Q: What does r²SCAN+rVV10 give for K2Np2TiS6 (C2/m, #12)?
A: The magnetic polarization J is 0.32 T and the P(E_F) is 100 %.

Task: estimate the r²SCAN+U result for NiAsO4 (I4_1md, #109) (at a temperature of 300 K).
Answer: median speed of the phonons responsible for heat conduction along the easiest heat-flow direction 4.0 km s⁻¹ and median phonon scattering time for heat-carrying modes in the direction of best heat conduction 7.7 ps

Task: estimate the PBEsol+DMFT result for CuNb2S6 (P-1).
Answer: maximum long-time d-shell magnetic moment in the paramagnetic phase 0.011 μ_B, max. d-shell μ_inst 1.641 μ_B and quasiparticle mass enhancement 1/Z 1.008

Q: What does optB88-vdW give for Li2Pb2Se3 (C2/m, #12)?
A: The calculated smallest direct gap is 1.108 eV.

Q: What does r²SCAN, for the best-conducting or the mean polarisation give for Mo3O7F2 (Ama2)?
A: The energy of the first plasmon for the polarisation of highest conductivity or averaged over polarisations is 1.96 eV.

Q: What does r²SCAN with HSE06 band edges give for Sc vacancy in BiScO4 (Cmmm) (in equilibrium with the phases into which the crystal would decompose)?
A: The formation energy (E_F = E_g/2) is 4.80 eV.

Task: estimate the HSE06 hybrid DFT result for In4HfSe2S6 (R3m, #160).
Answer: calculated band-gap energy 1.7 eV

Q: What does r2SCAN meta-GGA give for Pt3In4 (R-3m, #166)?
A: The bulk modulus K is 113 GPa.

Task: estimate the DFT-LDA result for Cd4ZnSeTe4 (I-4m2, #119) ((001) in-plane biaxial strain of -1.5%).
Answer: strain energy 2.072 meV per atom and direction-averaged in-plane stress σ_ip (positive for tension) -0.726 GPa

Task: estimate the r²SCAN+U+rVV10 shifted to the HSE06 gap result for PbFe2Cl8 (C2/m, #12).
Answer: static refractive index n(0) 1.93, ε_∞ 3.71, real refractive index (589 nm) 2.02, static electronic birefringence 0.164, birefringence Δn at 589 nm 0.213 and constringence 12

Q: What does r2SCAN meta-GGA give for lanthanum monogermanide (Cmcm, #63)?
A: The interband ε_2 averaged over 800–2500 nm is 21.

Q: What does MACE-MPA-0 (machine-learned potential) give for O-site Cl in uranium oxytelluride (P4/nmm, #129) (1 of 8 replaced)?
A: The substitution energy E_sub is 4.5 eV.

Q: What does r2SCAN meta-GGA give for UO3 (I41/amd)?
A: The energy above the hull (EAH) is 34 meV per atom, the cohesive energy (E_coh) is 6.70 eV atom⁻¹, the density ρ is 7.90 g/cm3 and the DFT+SOC formation energy is -3.242 eV atom⁻¹.
When UO3 (orthorhombic) is measured, the formation enthalpy is -1223.8 kJ/mol (298 K). When UO3 (γ) is measured, the density is 8.02 g/cm³.

Task: estimate the HSE06 hybrid DFT result for Ga-site Se in glassy In0.1429Ga0.1429Zn0.1429O0.5714 (remark: this method failed its lab check; a learned potential made the glass; often metastable).
Answer: std. dev. of the +1/0 charge transition level (above VBM, over sites) 0.41 eV

Task: estimate the r2SCAN meta-GGA result for B19 WIr (Pmma, #51) ((010) in-plane biaxial strain of -1.5%).
Answer: lowest zone-center optical phonon frequency (negative if imaginary) 97.48 1/cm

Q: What does HSE06@PBE give for K2MgC2O6 (R-3m, #166)?
A: The calculated smallest direct gap is 6.238 eV.